MACE-MPA-0 (machine-learned potential) run on Ti3N (space group P6322) finished: cell volume V (Z = 2) = 111.0 Å³
r2SCAN run on HfZr3O8 (space group Immm) finished: volume of the unit cell = 306.9 Å³, number of formula units Z = 2
r2SCAN+rVV10 run on Sc4Bi3Se (space group R-3m) finished: unit cell volume (hexagonal axes) = 601.2 Å³, number of formula units Z = 3
GFN1-xTB (tight binding) run on Al4P3As (space group Amm2) finished: unit cell volume = 342.7 Å³, number of formula units Z = 2
PBEsol run on SrPbTi2O6 (space group I-42m) finished: volume of the conventional unit cell = 238.7 Å³, number of formula units Z = 2
r2SCAN run on ScYAsSb (space group R3m) finished: conventional cell volume (hexagonal axes, Z = 3) = 299.9 Å³
r2SCAN+rVV10 run on Rh2O3 (space group R-3c) finished: volume of the unit cell (hexagonal axes) = 314.7 Å³, number of formula units Z = 6
PBEsol run on HfWTi2C4 (space group Pmmm) finished: volume of the unit cell = 84.18 Å³, number of formula units Z = 1
HSE06 run on Cu2MnSbS4 (space group I-42m) finished: cell volume (16 atoms) = 340.6 Å³
SCAN run on Ba2SbI (space group P3m1) finished: cell volume V (4 atoms) = 211.2 Å³
PET-OMAD-S (machine-learned potential) run on SnGe3Sb4 (space group P-3m1) finished: cell volume (8 atoms) = 199.2 Å³, volume per atom = 24.89 Å³
PBEsol run on Au2AgGa (space group P4/mmm) finished: unit-cell volume (Z = 1) = 67.43 Å³
PBEsol run on Hf3ZrS8 (space group Cmmm) finished: unit cell volume (24 atoms) = 462.6 Å³
r2SCAN run on MnRuAs (space group P-62m) finished: cell volume V (9 atoms) = 132.8 Å³, volume per atom = 14.76 Å³
PBE run on K2CoF4 (potassium tetrafluorocobaltate(II)) (space group Fmmm) finished: volume of the unit cell (Z = 4) = 448.2 Å³
r2SCAN run on Fe3Ni6Ga (space group P21/m) finished: unit cell volume = 224.0 Å³, number of atoms in the cell = 20